Calculated properties

- Au2RuTe3 in P1: r²SCAN+rVV10 total magnetic moment 0.00 μB per formula unit
- orthorhombic potassium sodium copper phosphide (KNaCuP) in Pmma: r²SCANh total magnetic moment per formula unit 0.00 μB
- Y4(P2Se6)3 in P321: HSE06 net magnetisation 0.00 μB per formula unit
- monoclinic Mn2Rh4Ir3 intermetallic in C2/m: r2SCAN net magnetic moment 0.00 μB per formula unit
- rhombohedral HeBiCl3 in R3c: r²SCAN+rVV10 total spin moment 0.00 μB/formula unit
- rhombohedral gallium sulfide (Ga3S7) in R-3m: r²SCAN+rVV10 total magnetic moment 0.00 μB/formula unit
- tetragonal CoCu3 intermetallic in I4/mmm: PBEsol (remark: another spin order may be lower) magnetic moment per formula unit 1.36 μB
- RuAl3 in P42/mnm: r2SCAN net magnetisation 0.00 μB per formula unit